Computed values

compound, space group, theory, remark, net magnetic moment [μB/formula unit]
PrAlGe, I41md, HSE06, other calculations of this phase find no net moment, 2.02
Co4Ir2MoNb, "Cmmm, orthorhombic", r²SCAN, another spin order may be lower, 2.38
V3Fe3Sn2, P-6m2, optB88-vdW, another spin order may be lower, 5.18
Sr2CoWO6, P-1, r²SCAN+U, -, 0.00
Al2Ge2O7, "C2/c, monoclinic", r²SCAN, -, 0.00
Dy3NSe3, "Pnma, orthorhombic", r²SCAN+rVV10, 4f moments left out, 0.00
GaGeO3, P-31m, r²SCAN, -, 0.00
Fe2In4Y5, "Pbam, orthorhombic", r²SCAN, -, 0.00
bismuth vanadium tetraoxide, "P3_221, trigonal", GGA-PBEsol, -, 0.00
pilsenite (Bi4Te3), -, r²SCAN+D4, -, 0.00
dodecacalcium hepta-aluminate, "I-4, tetragonal", r²SCAN, -, 0.00
Ir2SmSn2, "I4/mmm, tetragonal", TM, another spin order may be lower, 5.78